Simulation summary

Calculations on FeCo$_2$Rh$_2$ (P4/m) with DFT-r2SCAN yield a density of 9.99 g/cm³, an energy above competing phases of 88 meV/atom, a cohesive energy of 5.02 eV/atom and a states at Fermi level of 0.80 per eV per atom.

Calculations on Mo3Al5 (Cmmm) with DFT-r2SCAN yield a density of 5.853 g/cm³, a mean distance to the nearest neighbour of 2.636 Å, a lattice constant a of 8.094 Å, a lattice constant b of 8.353 Å, a lattice constant c of 3.548 Å and a mean distance from the Mo site to its 12 nearest neighbours of 2.791 Å.

Calculations on Ag5Ga3Te8 (P-4) with DFT-r2SCAN yield a density of 5.97 g/cm³, an energy above competing phases of 38 meV/atom, a cohesive energy of 2.80 eV/atom and a states at Fermi level of 0.45 per eV per atom.

With r2SCAN+rVV10, we obtain for HgIn2Te2 (P21/m) (remark: elastically unstable) a density of 7.55 g/cm³.

With r2SCAN+U, we obtain for Ca3Zn2V3O12 (I41/acd) a density of 4.11 g/cm³ and an energy above competing phases of -1 meV/atom.

With r2SCAN+rVV10, we obtain for melt-quenched amorphous Hf$_{0.69}$Sr$_{0.2}$Zr$_{0.11}$O$_x$N$_y$ (N/(N+O) = 0.17) (remark: a learned potential made the glass) a density of 8.073 g/cm³, a Young's modulus of 121.333 GPa, a mean coordination of the cations of 6.163, a mean bond length of 2.221 Å and a formation energy of -3.298 eV/atom.

With DFT-r2SCAN, we obtain for Ni3RuSi2 (Pmc21) a density of 8.07 g/cm³, an energy above competing phases of -10 meV/atom, a cohesive energy of 5.45 eV/atom and a states at Fermi level of 0.35 per eV per atom.

Calculations on roquesite (copper indium sulfide) with DFT-r2SCAN yield a density of 4.75 g/cm³, an energy above competing phases of -42 meV/atom and a cohesive energy of 3.69 eV/atom. Experimentally, CuInS2 (I-42d) has a density of 4.75 g/cm³ (chalcopyrite).